First-principles data

1. SnSi3O8 (C2, monoclinic), biaxially strained by +4.5% in the (001) plane, cell otherwise fixed: DFT (PBEsol) (remark: without LO-TO splitting) ω_max(Γ) 1168 cm^-1
2. ReRuIr4 (P2/m, monoclinic): PET-OMat-S (machine-learned potential) (remark: without LO-TO splitting) ω_max(Γ) 212 cm^-1
3. Mg3CdS4 (P-43m): r2SCAN meta-GGA (remark: without LO-TO splitting) ω_max(Γ) 340 cm^-1
4. C22H22MnN8O6S2 (P-1, triclinic): r²SCAN+rVV10 (remark: without LO-TO splitting) ω_max(Γ) 3329 cm^-1
5. TiNb5C3 (R3, rhombohedral): PET-OMat-S (machine-learned potential) (remark: without LO-TO splitting) ω_max(Γ) 634 cm^-1
6. Y3PdAg2 (P-3m1, trigonal): DFT (PBEsol) (remark: without LO-TO splitting) ω_max(Γ) 154 cm^-1
7. InCoF6 (R-3): MACE-MPA-0 (machine-learned potential) (remark: without LO-TO splitting) ω_max(Γ) 545 cm^-1
8. Li3Sc3Ag3Al2Ga (Imm2), -1% biaxial strain in the (001) plane: DFT (PBEsol) (remark: without LO-TO splitting) ω_max(Γ) 403 cm^-1